We ran HSE06+D3 on LiEuPSe₄ [Ama2] and found that its volume is 24.1 Å³ per atom.
When Hf₂TiSe₆ [R3̄] is calculated with r²SCAN+D3(BJ), the volume is 24.1 Å³ per atom.
When barium indium tantalate (Ba₂InTaO₆) [Fm3̄m] (temperature: 300) is calculated with HSE06 hybrid DFT, the lattice thermal conductivity along c at 300 K by the Boltzmann equation in HSE06 is 5.80 W/(m K).
When Sr₄NiO₆ [R3̄c] is calculated with r²SCAN+U, the electrons per atom (filled shells, Ni 3d) is 8.0, the band centre from the valence band top (filled shells, Ni 3d) is -3.33 eV, the electrons per atom (filled shells, O 2p) is 5.2 and the band centre from the valence band top (filled shells, O 2p) is -1.40 eV.
When RbSmGeSe₄ [P2₁2₁2₁] is calculated with r²SCAN+rVV10, the electron density of states mass is 2.9 m_e, the effective density of conduction states at 300 K is 1.3e+20 per cm³, the distance to the next conduction band is 0.00 eV, the hole mass is 0.70 m_e, the hole density of states mass is 1.5 m_e and the effective density of valence states at 300 K is 4.8e+19 per cm³.
We ran rVV10 on SiTe [C2] (+1% uniaxial strain along [100]) and found that its volume is 31.3 Å³ per atom.
When CaRuCu₂ [R3m] is calculated with GGA-PBEsol, the lowest optical phonon at the zone centre (negative if imaginary) is 87.12 cm⁻¹.
When AgHg₂GaS₄ [I4̄2m] is calculated with r²SCAN + spin-orbit coupling (remark: The undoped crystal's own electrons and holes change the coefficient by 10 μV/K or more up to 10¹⁸ per cm³ at 600 K and up to 10¹⁹ at 900 K, and the second set's often at heavier doping and lower temperature too. Those values, of which some even have their sign reversed, hang on the gap, and on giving electrons and holes the same relaxation time. r2SCAN usually makes a gap too narrow. HSE06 gives these bands a gap of 1.20 eV), the undoped Seebeck coefficient (300 K) is -680 μV/K, the undoped Seebeck coefficient (600 K) is -332 μV/K and the undoped Seebeck coefficient (900 K) is -219 μV/K.